First-principles data

Within r2SCAN+rVV10, Bi2ZnS4 in Fd-3m, no. 227 is found to have a η of the EFG at S of 0.00, a size of the S NMR quadrupolar coupling CQ of 9.82 MHz and a highest NQR transition frequency for S of 4.91 MHz.

Ta2RhAu in I4/mmm, no. 139 was studied in r2SCAN, where its η of the EFG at Ta equals 0.00, its principal EFG component Vzz at the Rh site equals -7.32 ×10²¹ V/m² and its η of the EFG at Rh equals 0.00.

Cs2HgPdF6 in I4/mmm, no. 139 was studied in r2SCAN, where its η of the EFG at Cs equals 0.00.

HfPt2Cu in P4/mmm was studied in r2SCAN, where its η of the EFG at Hf equals 0.00, its principal EFG component Vzz at the Cu site equals 5.38 ×10²¹ V/m² and its η of the EFG at Cu equals 0.00.

LaAu3Sc4O12 in Im-3, no. 204 was studied in r2SCAN, where its η of the EFG at O equals 0.11, its size of the O NMR quadrupolar coupling CQ equals 7.31 MHz and its highest NQR transition frequency for O equals 2.19 MHz.

Within r2SCAN, BaSr6Zn2 in C2/m, no. 12 is found to have a η of the EFG at Ba of 0.23 and a η of the EFG at Zn of 0.99.

La2RhIrB2N2 in P-4m2 was studied in r2SCAN, where its η of the EFG at B equals 0.15, its principal EFG component Vzz at the N site equals -0.85 ×10²¹ V/m² and its η of the EFG at N equals 0.35.

CoIr in P4/mmm, no. 123 was studied in r2SCAN, where its η of the EFG at Co equals 0.00.

BaMgBiSb in I4/mmm was studied in r2SCAN+rVV10, where its η of the EFG at Bi equals 0.00, its size of the Bi NMR quadrupolar coupling CQ equals 132 MHz, its highest NQR transition frequency for Bi equals 22.0 MHz, its principal EFG component Vzz at the Sb site equals -59.0 ×10²¹ V/m², its η of the EFG at Sb equals 0.23 and its size of the Sb NMR quadrupolar coupling CQ equals 774 MHz.

LaYBiTe in R3m was studied in r2SCAN+rVV10, where its η of the EFG at Bi equals 0.00, its size of the Bi NMR quadrupolar coupling CQ equals 33.5 MHz, its highest NQR transition frequency for Bi equals 5.59 MHz, its principal EFG component Vzz at the Te site equals -2.76 ×10²¹ V/m² and its η of the EFG at Te equals 0.00.

Within r2SCAN, Co2Pd2Pt5 in P-1 is found to have a η of the EFG at Pd of 0.38.

Rh2Pt9Ag in P4/mmm, no. 123 was studied in r2SCAN, where its η of the EFG at Rh equals 0.00, its principal EFG component Vzz at the Ag site equals 1.54 ×10²¹ V/m² and its η of the EFG at Ag equals 0.00.

HgHfS2 in R3m, no. 160 was studied in r2SCAN+rVV10, where its η of the EFG at Hf equals 0.01.

AgAuF4 in I4/mcm was studied in r2SCAN, where its η of the EFG at Ag equals 0.00, its principal EFG component Vzz at the F site equals 21.1 ×10²¹ V/m² and its η of the EFG at F equals 0.20.

Within r2SCAN+rVV10, HgNpSnCl6 in P312, no. 149 is found to have a η of the EFG at Sn of 0.00, a principal EFG component Vzz at the Cl site of -5.23 ×10²¹ V/m², a η of the EFG at Cl of 0.90, a size of the Cl NMR quadrupolar coupling CQ of 10.3 MHz and a highest NQR transition frequency for Cl of 5.83 MHz.

Within r2SCAN, Cu3WSe4 in P-43m is found to have a η of the EFG at Se of 0.00.

Within r2SCAN+rVV10, Ba6IrO2 in C2/m is found to have a η of the EFG at O of 0.20.

Within r2SCAN, Ni3RhSe4 in P-43m, no. 215 is found to have a η of the EFG at Se of 0.00.